Calculated properties

* TiFeAl [#63]: r²SCAN Ti local moment -0.62 μ_B, Fe local moment 2.24 μ_B
* K2CeYSe4 [P2/m]: r2SCAN+rVV10 Ce local moment 1.01 μ_B
* Tl₂LaCeSe₄ [#10]: r2SCAN+rVV10 Ce local moment 1.01 μ_B
* TaNi2Ru [P4/mmm]: r²SCAN Ta local moment -0.05 μ_B, Ni local moment 0.27 μ_B, Ru local moment 0.14 μ_B
* Zr₂RhAl₃ [#194]: r²SCAN Zr local moment 0.59 μ_B, Rh local moment 0.20 μ_B
* MgV₂O₂F₆ [#5]: r2SCAN+U V local moment 0.78 μ_B, O local moment -0.14 μ_B
* Fe₂Pt₄Cu₃ [#12]: r²SCAN Fe local moment 3.38 μ_B
* Fe5W(PO4)6 [P1]: r2SCAN+U W local moment -0.44 μ_B
* VCrMnGa [#216]: r²SCAN V local moment -1.58 μ_B, Cr local moment 2.21 μ_B, Mn local moment 2.56 μ_B, Ga local moment -0.05 μ_B
* CsTiBr4 [C2/c]: r2SCAN+U+rVV10 Ti local moment 0.88 μ_B
* Na4CeNp3N8 [R-3m]: r²SCAN Ce local moment 0.06 μ_B, Np local moment 1.73 μ_B
* FeNiRh₄Ga₂ [#123]: r²SCAN Fe local moment 3.41 μ_B, Ni local moment 1.00 μ_B, Rh local moment 0.54 μ_B
* EuI₂·2H₂O [#15]: r²SCAN Eu local moment 6.85 μ_B
* Fe₁₅ZnAl₄ [#123]: r²SCAN Zn local moment -0.10 μ_B
* La₂Ni₃RuP₄ [#115]: r²SCAN Ru local moment 0.29 μ_B
* Ce₂PH₂Cl [#164]: r²SCAN Ce local moment 0.92 μ_B, P local moment -0.04 μ_B